Simulation summary

ScIr$_3$Ge$_7$ [R$\bar{3}$c, rhombohedral]
functional: r²SCAN
number of electrons in occupied 3d states per Sc atom: 1.7
DOS-weighted average of E − E$_F$ over occupied Sc 3d states: -3.26 eV
number of electrons in occupied 5d states per Ir atom: 8.0
DOS-weighted average of E − E$_F$ over occupied Ir 5d states: -4.20 eV
number of electrons in occupied 4s states per Ge atom: 1.4
DOS-weighted average of E − E$_F$ over occupied Ge 4s states: -9.57 eV

GaSb [F-43m], Ta migration by the interstitial mechanism, zinc-blende, charge +1, unpaired electrons: 2
functional: r²SCAN
remark: The search reached its limit of time before it had tried every likely hop, so a lower path is likelier than usual
migration energy (E$_m$) for three-dimensional transport: 1.32 eV

Ag$_6$Zn$_5$Sn [P2/m, monoclinic]
functional: r²SCAN
density of electronic states at ε$_F$: 0.25 per eV per atom

Ba$_3$(PSe$_4$)(PO$_4$) [P$\bar{1}$, triclinic]
functional: HSE
calculated E$_g$ (direct): 2.34 eV
calculated E$_g$^SOC: 2.33 eV

cubic Al(111) on top of cubic VRh$_3$(100), coincidence cell 4
functional: r²SCAN+rVV10
ideal work of separation (W$_{sep}$): 4.73 J m-2
minimum interfacial distance: 2.38 Å
contact potential difference Φ(film) − Φ(substrate): -0.673 eV

Sc$_2$FeC$_2$ [Pnma, orthorhombic]
functional: r²SCAN
shortest Fe–C distance: 1.83 Å
shortest Sc–C distance: 2.28 Å

B$_6$TeO$_{12}$ [R$\bar{3}$, rhombohedral]
functional: r²SCAN
formation energy from the elements: -2.16 eV atom⁻¹

monoclinic ErO(OH)
functional: r²SCAN
remark: without LO-TO splitting
highest phonon wavenumber at q = 0 (without LO–TO splitting): 3810 1/cm

CrB6H16 [P-1]
functional: r²SCAN+rVV10
magnetization: 0.25 T

Y$_3$FeAlS$_7$ [P6$_3$, hexagonal]
functional: r²SCAN shifted to the HSE06 gap
calculated absorption edge offset above E$_g$: 0.36 eV
absorption threshold for vertical transitions at α = 10 μm⁻¹: 3.61 eV
absorption coefficient at 589 nm from direct transitions: 0.00 per μm
η$_{max}$ of an ideal 0.5 μm thick solar cell (direct transitions only): 3.6 %

La$_3$RhO$_7$ [Cmcm, orthorhombic]
functional: r²SCAN
magnetization: 0.15 T

η-Ta$_2$N$_3$, hole-type charge carriers
functional: r²SCAN+SOC
remark: The undoped crystal's own electrons and holes change the coefficient by 10 μV/K or more up to 10²¹ per cm³ at 300 K, up to 10²¹ at 600 K and up to 10²¹ at 900 K, and the second set's often at heavier doping and lower temperature too. Those values hang on the overlap, and on giving electrons and holes the same relaxation time. r2SCAN can close a real gap. HSE06 gives these bands no gap
Seebeck coefficient at 300 K and a carrier concentration of 1e+18 cm⁻³: 5 uV/K
Seebeck coefficient at 300 K and a carrier concentration of 1e+19 cm⁻³: 5 uV/K
Seebeck coefficient at 300 K and a carrier concentration of 1e+20 cm⁻³: 5 uV/K
Seebeck coefficient at 300 K and a carrier concentration of 1e+21 cm⁻³: 4 uV/K

orthorhombic VPO$_4$ (112) [Cmcm, orthorhombic]
functional: r²SCAN+U
specific surface energy: 0.84 J m-2

Rb$_6$IF$_{12}$ [R$\bar{3}$, rhombohedral]
functional: r²SCAN
I quadrupolar coupling constant C$_Q$ (absolute value): 1.08 MHz
highest NQR transition frequency for I: 0.323 MHz

Pd2P [Fm-3m]
functional: SG4
formation energy from the elements: -0.47 eV atom⁻¹

BaPt2O4 [P-1], no spin
functional: r²SCAN
calculated VBM–CBM gap: 0.00 eV

Ca2Hf7O16 [R-3], Sm on Ca's site, in the growth that favours it most
functional: r²SCAN with HSE06 band edges
E$_f$(q = +1, E$_F$ = E$_{VBM}$): -4.45 eV

Li4MnSiO6 [C2]
functional: r²SCAN+U shifted to the HSE06 gap
refractive index in the long-wavelength limit: 1.98
high-frequency dielectric constant ε$_∞$: 3.91
refractive index at 589 nm: 2.04
zero-frequency electronic birefringence Δn(0): 0.145
refractive-index anisotropy at 589 nm: 0.169
V$_d$: 22

Ba$_6$Ga$_5$O (10$\bar{1}$1) [R$\bar{3}$c, rhombohedral], top layer Ba, then Ba and O
functional: r²SCAN
work function Φ: 2.54 eV

LiNbIrAl [F-43m]
functional: vdW-DF-C09
remark: doubtful: the gap is so narrow that the bands may be crossed or inverted
calculated VBM–CBM gap: 0.02 eV

MgAg$_3$ZnGa [P2$_1$/m, monoclinic]
functional: r²SCAN
mean Mg Bader volume: 6.7 Å^3
mean Ag Bader volume: 21.0 Å^3
mean Zn Bader volume: 14.3 Å^3
mean Ga Bader volume: 18.0 Å^3

K$_2$LiPu$_3$O$_{12}$ [R$\bar{3}$m, rhombohedral]
functional: r²SCAN
magnetization: 0.039 T

T-YTaO4 [I41/a], (001) surface, ending in 2 O over YTa
functional: r²SCAN
occupied surface-state level above the bulk VBM: 0.29 eV
directionally averaged tensile surface stress: 1.9 N/m

CsC$_8$Te [P2$_1$/c, monoclinic]
functional: r²SCAN+rVV10
formation energy from the elements: -0.16 eV atom⁻¹